First-principles data

Crystal & Space group & Case & Functional & Result \\
\hline
Cu4ZnAl5 & P-3m1 & (11-20) surface & the study of adsorption in HSE06+D4 (starting from r2SCAN's structures) & HSE06+D4 adsorption energy of chlorine -1.548 eV \\
Ti₂TaCo & No. 123 & - & r2SCAN meta-GGA & spectral position of the reflectivity minimum 510 nm; reflectance at the dip 52 % \\